Calculated properties

At the r2SCAN+U+rVV10 level, Mn2H2I7 (No. 1) shows a net spin moment (with spin-orbit coupling) of 9.09 μB per formula unit.
According to HSE06 with spin–orbit coupling, CB electrons in La2ZnPtO6 (No. 14) has a highest power factor over relaxation time (300 K) of 13 ×10¹⁰ W/(m K² s), a highest power factor over relaxation time (600 K) of 33 ×10¹⁰ W/(m K² s) and a highest power factor over relaxation time (900 K) of 49 ×10¹⁰ W/(m K² s).